{"formula": "tetragonal Ti2Ta2In", "sg": "I4/mmm", "xc": "r2SCAN", "TCR at room temperature [% per K]": 0.36, "ρ(77 K) [micro-ohm cm]": 5.1, "resistivity of a 8 nm nanowire along the most favorable of the three axes at room temperature [micro-ohm cm]": 28, "current-weighted MFP at room temperature [nm]": 3.3, "Drude scattering time τ at room temperature [fs]": 7.9, "Wiedemann–Franz electronic thermal conductivity at room temperature [W/m-K]": 23}
{"formula": "cubic Pd3Te4", "sg": "Fd-3m", "xc": "PBEsol with spin–orbit coupling", "TCR at room temperature [% per K]": 0.35, "ρ(77 K) [micro-ohm cm]": 9.1, "resistivity of a 8 nm nanowire along the most favorable of the three axes at room temperature [micro-ohm cm]": 60, "current-weighted MFP at room temperature [nm]": 4.4, "Drude scattering time τ at room temperature [fs]": 8.7, "Wiedemann–Franz electronic thermal conductivity at room temperature [W/m-K]": 16}
{"formula": "rhombohedral ZrTaC2", "sg": "R-3m", "xc": "r2SCAN", "TCR at room temperature [% per K]": 0.45, "ρ(77 K) [micro-ohm cm]": 1.9, "resistivity of a 8 nm nanowire along the most favorable of the three axes at room temperature [micro-ohm cm]": 31, "current-weighted MFP at room temperature [nm]": 6.2, "Drude scattering time τ at room temperature [fs]": 7.2, "Wiedemann–Franz electronic thermal conductivity at room temperature [W/m-K]": 42}
{"formula": "hexagonal LaPd5", "sg": "P6/mmm", "xc": "r2SCAN", "TCR at room temperature [% per K]": 0.34, "ρ(77 K) [micro-ohm cm]": 10, "resistivity of a 8 nm nanowire along the most favorable of the three axes at room temperature [micro-ohm cm]": 50, "current-weighted MFP at room temperature [nm]": 3.4, "Drude scattering time τ at room temperature [fs]": 6.3, "Wiedemann–Franz electronic thermal conductivity at room temperature [W/m-K]": 15}
{"formula": "TbPdSn", "sg": "Pnma", "xc": "r2SCAN", "TCR at room temperature [% per K]": 0.34, "ρ(77 K) [micro-ohm cm]": 8.6, "resistivity of a 8 nm nanowire along the most favorable of the three axes at room temperature [micro-ohm cm]": 46, "current-weighted MFP at room temperature [nm]": 5.4, "Drude scattering time τ at room temperature [fs]": 8.6, "Wiedemann–Franz electronic thermal conductivity at room temperature [W/m-K]": 18}
{"formula": "Lu3BC3", "sg": "Cmcm", "xc": "r2SCAN", "TCR at room temperature [% per K]": 0.46, "ρ(77 K) [micro-ohm cm]": 3.9, "resistivity of a 8 nm nanowire along the most favorable of the three axes at room temperature [micro-ohm cm]": 80, "current-weighted MFP at room temperature [nm]": 13, "Drude scattering time τ at room temperature [fs]": 25, "Wiedemann–Franz electronic thermal conductivity at room temperature [W/m-K]": 16}
{"formula": "tetragonal V5RuSi2", "sg": "P-4m2", "xc": "r2SCAN", "TCR at room temperature [% per K]": 0.41, "ρ(77 K) [micro-ohm cm]": 3.4, "resistivity of a 8 nm nanowire along the most favorable of the three axes at room temperature [micro-ohm cm]": 59, "current-weighted MFP at room temperature [nm]": 3.5, "Drude scattering time τ at room temperature [fs]": 11, "Wiedemann–Franz electronic thermal conductivity at room temperature [W/m-K]": 15}
{"formula": "Ti4VRh3", "sg": "I4/mmm", "xc": "r2SCAN", "TCR at room temperature [% per K]": 0.38, "ρ(77 K) [micro-ohm cm]": 3.7, "resistivity of a 8 nm nanowire along the most favorable of the three axes at room temperature [micro-ohm cm]": 55, "current-weighted MFP at room temperature [nm]": 11, "Drude scattering time τ at room temperature [fs]": 27, "Wiedemann–Franz electronic thermal conductivity at room temperature [W/m-K]": 24}
{"formula": "Zr2N", "sg": "I41/amd", "xc": "r2SCAN", "TCR at room temperature [% per K]": 0.40, "ρ(77 K) [micro-ohm cm]": 5.9, "resistivity of a 8 nm nanowire along the most favorable of the three axes at room temperature [micro-ohm cm]": 67, "current-weighted MFP at room temperature [nm]": 4.9, "Drude scattering time τ at room temperature [fs]": 10, "Wiedemann–Franz electronic thermal conductivity at room temperature [W/m-K]": 16}
{"formula": "tetragonal ThNi2B2C", "sg": "I4/mmm", "xc": "PBEsol with spin–orbit coupling", "TCR at room temperature [% per K]": 0.41, "ρ(77 K) [micro-ohm cm]": 2.9, "resistivity of a 8 nm nanowire along the most favorable of the three axes at room temperature [micro-ohm cm]": 28, "current-weighted MFP at room temperature [nm]": 4.4, "Drude scattering time τ at room temperature [fs]": 8.2, "Wiedemann–Franz electronic thermal conductivity at room temperature [W/m-K]": 32}
{"formula": "breithauptite (NiSb)", "xc": "PBEsol with spin–orbit coupling", "TCR at room temperature [% per K]": 0.36, "ρ(77 K) [micro-ohm cm]": 1.5, "resistivity of a 8 nm nanowire along the most favorable of the three axes at room temperature [micro-ohm cm]": 22, "current-weighted MFP at room temperature [nm]": 12, "Drude scattering time τ at room temperature [fs]": 14, "Wiedemann–Franz electronic thermal conductivity at room temperature [W/m-K]": 82}
{"formula": "monoclinic Zr6C5O", "sg": "C2/m", "xc": "r2SCAN", "TCR at room temperature [% per K]": 0.49, "ρ(77 K) [micro-ohm cm]": 0.99, "resistivity of a 8 nm nanowire along the most favorable of the three axes at room temperature [micro-ohm cm]": 37, "current-weighted MFP at room temperature [nm]": 10, "Drude scattering time τ at room temperature [fs]": 13, "Wiedemann–Franz electronic thermal conductivity at room temperature [W/m-K]": 45}
{"formula": "tetragonal Ta3Ga2", "sg": "P4/mbm", "xc": "r2SCAN", "TCR at room temperature [% per K]": 0.36, "ρ(77 K) [micro-ohm cm]": 2.9, "resistivity of a 8 nm nanowire along the most favorable of the three axes at room temperature [micro-ohm cm]": 23, "current-weighted MFP at room temperature [nm]": 11, "Drude scattering time τ at room temperature [fs]": 18, "Wiedemann–Franz electronic thermal conductivity at room temperature [W/m-K]": 42}
{"formula": "hexagonal Hf", "sg": "P6_3/mmc", "xc": "r2SCAN", "TCR at room temperature [% per K]": 0.34, "ρ(77 K) [micro-ohm cm]": 11, "resistivity of a 8 nm nanowire along the most favorable of the three axes at room temperature [micro-ohm cm]": 55, "current-weighted MFP at room temperature [nm]": 2.0, "Drude scattering time τ at room temperature [fs]": 4.8, "Wiedemann–Franz electronic thermal conductivity at room temperature [W/m-K]": 14}
{"formula": "trigonal Ti3TaAl2C2", "sg": "P3m1", "xc": "PBEsol with spin–orbit coupling", "TCR at room temperature [% per K]": 0.43, "ρ(77 K) [micro-ohm cm]": 1.5, "resistivity of a 8 nm nanowire along the most favorable of the three axes at room temperature [micro-ohm cm]": 30, "current-weighted MFP at room temperature [nm]": 11, "Drude scattering time τ at room temperature [fs]": 24, "Wiedemann–Franz electronic thermal conductivity at room temperature [W/m-K]": 36}
{"formula": "cubic Ru2VGa", "sg": "Fm-3m", "xc": "r2SCAN", "TCR at room temperature [% per K]": 0.38, "ρ(77 K) [micro-ohm cm]": 2.8, "resistivity of a 8 nm nanowire along the most favorable of the three axes at room temperature [micro-ohm cm]": 71, "current-weighted MFP at room temperature [nm]": 19, "Drude scattering time τ at room temperature [fs]": 44, "Wiedemann–Franz electronic thermal conductivity at room temperature [W/m-K]": 30}
{"formula": "cubic Ti4C3N", "sg": "Pm-3m", "xc": "r2SCAN", "TCR at room temperature [% per K]": 0.51, "ρ(77 K) [micro-ohm cm]": 0.70, "resistivity of a 8 nm nanowire along the most favorable of the three axes at room temperature [micro-ohm cm]": 26, "current-weighted MFP at room temperature [nm]": 10, "Drude scattering time τ at room temperature [fs]": 14, "Wiedemann–Franz electronic thermal conductivity at room temperature [W/m-K]": 48}
{"formula": "orthorhombic ordered Ba0.5Sr0.5PdIn2", "sg": "Amm2", "xc": "r2SCAN", "TCR at room temperature [% per K]": 0.34, "ρ(77 K) [micro-ohm cm]": 5.8, "resistivity of a 8 nm nanowire along the most favorable of the three axes at room temperature [micro-ohm cm]": 47, "current-weighted MFP at room temperature [nm]": 8.6, "Drude scattering time τ at room temperature [fs]": 12, "Wiedemann–Franz electronic thermal conductivity at room temperature [W/m-K]": 27}
{"formula": "Zr3CuO", "sg": "Cmcm", "xc": "r2SCAN", "TCR at room temperature [% per K]": 0.36, "ρ(77 K) [micro-ohm cm]": 16, "resistivity of a 8 nm nanowire along the most favorable of the three axes at room temperature [micro-ohm cm]": 59, "current-weighted MFP at room temperature [nm]": 2.3, "Drude scattering time τ at room temperature [fs]": 5.7, "Wiedemann–Franz electronic thermal conductivity at room temperature [W/m-K]": 8.0}
{"formula": "cubic HfRuPtZn", "sg": "F-43m", "xc": "PBEsol with spin–orbit coupling", "TCR at room temperature [% per K]": 0.35, "ρ(77 K) [micro-ohm cm]": 2.0, "resistivity of a 8 nm nanowire along the most favorable of the three axes at room temperature [micro-ohm cm]": 87, "current-weighted MFP at room temperature [nm]": 49, "Drude scattering time τ at room temperature [fs]": 71, "Wiedemann–Franz electronic thermal conductivity at room temperature [W/m-K]": 64}
{"formula": "orthorhombic Y2B3C2", "sg": "Cmmm", "xc": "r2SCAN", "TCR at room temperature [% per K]": 0.48, "ρ(77 K) [micro-ohm cm]": 1.4, "resistivity of a 8 nm nanowire along the most favorable of the three axes at room temperature [micro-ohm cm]": 27, "current-weighted MFP at room temperature [nm]": 7.0, "Drude scattering time τ at room temperature [fs]": 10, "Wiedemann–Franz electronic thermal conductivity at room temperature [W/m-K]": 34}